Calculated properties

Cs$_2$Ta$_3$I$_6$Cl$_3$ (space group C2/m, no. 12); rev-vdW-DF2; volume of the conventional unit cell (56 atoms): 1878 Å³; volume per atom: 33.53 Å³
Cs$_2$Te$_5$ (space group Cmcm, no. 63); r2SCAN+rVV10; unit cell volume (28 atoms): 1168 Å³
Ba$_2$PtAu (space group Amm2, no. 38); DFT (PBEsol); conventional cell volume: 239.2 Å³; number of atoms in the cell: 8
Cs$_2$AgScCl$_6$ (space group Fm$\bar{3}$m, no. 225); optB88-vdW; unit cell volume: 1146 Å³; number of formula units Z: 4